First-principles data

According to r²SCAN+rVV10 with HSE06 band edges, Mg3NF3(100) [Pm-3m] grown on MoO3(100) [Pnma] has a VBO (Mg3NF3 relative to MoO3) of 1.96 eV and a CBO (Mg3NF3 relative to MoO3) of 4.24 eV. According to r²SCAN, Mg4Pt15Al (space group P4/mmm, tetragonal) has an abs. cross section per particle volume (small sphere in water, 400–700 nm) of 13 μm²/μm³ and an abs. cross section per particle volume (small sphere in water, 700–1350 nm) of 4.3 μm²/μm³.